First-principles data

(111) double perovskite Nd2CoMnO6 surface, outermost layer O, subsurface 3 O by r2SCAN+U (remark: 4f moments left out) → moment within spheres of topmost atoms (Co) 2.46 μB, moment within spheres of topmost atoms (Mn) 2.67 μB
(110) Zn2MnTa2O8 surface [C2/c], outermost layer Zn (out of ZnO), subsurface O, O (out of ZnO) and Mn by r2SCAN+U → moment within spheres of topmost atoms (Mn) 4.02 μB
(010) CuRuF6 surface [P-1], outermost layer F, subsurface 2 F by r²SCAN → moment within spheres of topmost atoms (Cu) 0.70 μB, moment within spheres of topmost atoms (Ru) 1.15 μB
Ni2RhS4 [Imma], (101) surface, ending in half a plane of Ni over Ni and 3 S by r²SCAN → moment within spheres of topmost atoms (Ni) 0.82 μB
(301) Co8Ge surface [I4/mmm], outermost layer Co8Ge, subsurface Co8Ge by r²SCAN → moment within spheres of topmost atoms (Co) 1.95 μB
(110) CuNiCr4Se8 surface [F-43m], outermost layer half a plane of Cr2Se4, subsurface CuNiCr2Se4 by r²SCAN → moment within spheres of topmost atoms (Cr) 2.76 μB, moment within spheres of topmost atoms (Ni) 1.35 μB
(011) BaSr2FeO5 surface [Immm], outermost layer half a plane of Ba, subsurface O by r²SCAN → moment within spheres of topmost atoms (Fe) 3.07 μB
(100) LaCr2Si2C surface [P4/mmm], outermost layer half a plane of CrSi2, subsurface LaCrC by r²SCAN → moment within spheres of topmost atoms (Cr) 1.62 μB
CePdAs [P63/mmc], (10-10) surface, ending in half a plane of Ce over PdAs by r²SCAN → moment within spheres of topmost atoms (Ce) 1.02 μB
(20-1) Gd2CoGe2 surface [C2/m], outermost layer Gd, subsurface GdGe by r²SCAN → moment within spheres of topmost atoms (Gd) 7.09 μB, moment within spheres of topmost atoms (Co) 1.42 μB
In2Cr3F8 [P-1], (001) surface, ending in In over F by r2SCAN+U+rVV10 → moment within spheres of topmost atoms (Cr) 2.86 μB
(10-1) ordered Sc2Te0.5Se0.5 surface [P21/m], outermost layer Te, subsurface Sc by r²SCAN → moment within spheres of topmost atoms (Sc) 0.33 μB
(100) quadruple perovskite GdCu3Fe4O12 surface, outermost layer half a plane of O, subsurface half a plane of Fe, half a plane of O and 2 O by r2SCAN+U → moment within spheres of topmost atoms (Fe) 3.64 μB, moment within spheres of topmost atoms (Gd) 6.88 μB
Ca2MnGaO5 [Ima2], (010) surface, ending in half a plane of O over O by r²SCAN → moment within spheres of topmost atoms (Mn) 3.02 μB
SrCo2GeN [Cmcm], (100) surface, ending in SrCo2GeN over SrCo2GeN by r²SCAN → moment within spheres of topmost atoms (Co) 1.34 μB
(100) Co4Ga3Ge surface [P4/mmm], outermost layer half a plane of Co, subsurface Ga3Ge by r²SCAN → moment within spheres of topmost atoms (Co) 1.57 μB